Simulation summary

According to r2SCAN+rVV10, tetragonal Pd4Se(001) grown on rhombohedral barium hexafluorotitanate (10-10) (remark: this method failed a lab check: work of separation) has a work of separation of 0.451 J/m².
According to r2SCAN+rVV10, hexagonal tungsten carbide (10-11) grown on hexagonal zinc sulfide (10-10) [4H polytype] (remark: this method failed a lab check: work of separation) has a work of separation of 1.78 J/m².
According to r2SCAN+rVV10, cubic lanthanum monoselenide (100) grown on cubic indium arsenide (100) (remark: this method failed a lab check: work of separation) has a work of separation of 1.35 J/m².
At the r2SCAN+rVV10 level, tetragonal diplatinum silicide (101) grown on tetragonal digallium pentatelluride (100) (remark: this method failed a lab check: work of separation) shows a work of separation of 1.07 J/m².
At the r2SCAN+rVV10 level, Fm-3m Ni(100) on Fm-3m CaO(100) (remark: this method failed a lab check: work of separation) shows a work of separation of 1.44 J/m².
At the r2SCAN+rVV10 level, cubic cesium auride (110) grown on tetragonal silver gallium sulfide (101) shows a work of separation of 0.72 J/m², a shortest interatomic distance across the interface of 2.47 Å and an interfacial dipole shift of -2.24 eV.
At the r2SCAN+rVV10 level, the interface between antimony(0001) and sodium chloride (110) (remark: this method failed a lab check: a work of adhesion's change between two substrates) shows a work of separation of 0.26 J/m², an adhesion work (no more than twice the surface energy of the metal) of 0.26 J/m² and a contact angle θ of 98 deg.
According to r2SCAN+rVV10, monoclinic zirconium triselenide (101) grown on orthorhombic Cs2Se3(010) has a work of separation of 0.278 J/m², a shortest interatomic distance across the interface of 3.46 Å and an interfacial dipole shift of 1.79 eV.
At the r2SCAN+rVV10 level, orthorhombic titanium monosilicide (110) grown on cubic Nb3Pt(100), lattice match 3 shows a work of separation of 3.79 J/m², a shortest interatomic distance across the interface of 2.37 Å and a contact potential difference (CPD) of 0.326 eV.
According to r2SCAN+rVV10, orthorhombic palladium tetrafluoride (010) grown on thortveitite-type lutetium pyrosilicate (110) has a work of separation of 0.890 J/m², a shortest interatomic distance across the interface of 2.24 Å and an interfacial dipole shift of 2.75 eV.
According to r2SCAN+rVV10, hexagonal Ti3Se4(10-10) grown on 4H silicon carbide (11-20) (remark: this method failed a lab check: work of separation) has a work of separation of 1.44 J/m².
According to r2SCAN+rVV10, rhombohedral manganese titanate (10-14) grown on rhombohedral lanthanum aluminate (11-20) has a work of separation of 1.94 J/m², a shortest interatomic distance across the interface of 1.91 Å and an interfacial dipole shift of 0.18 eV.
At the r2SCAN+rVV10 level, cubic lanthanum tristannide (110) grown on orthorhombic copper germanium telluride (010) shows a work of separation of 0.973 J/m², a shortest interatomic distance across the interface of 2.64 Å and a contact potential difference (CPD) of -1.31 eV.
At the r2SCAN+rVV10 level, Mo(110) on TaC(110) (rock salt structure) shows a work of separation of 5.20 J/m², an adhesion work (no more than twice the surface energy of the metal) of 5.20 J/m², a contact angle θ of 57.1 deg and an equilibrium interface separation d_eq of 1.97 Å.
According to r2SCAN+rVV10, P-31m Ta2N(10-10) on Pm-3m K3OI(110) (remark: this method failed a lab check: work of separation) has a work of separation of 1.27 J/m².
At the r2SCAN+rVV10 level, the interface between palladium(111) and palladium monosilicide (011) (remark: this method failed its lab check) shows a work of separation of 3.71 J/m², an adhesion work (no more than twice the surface energy of the metal) of 3.71 J/m² and a contact angle θ of 16 deg.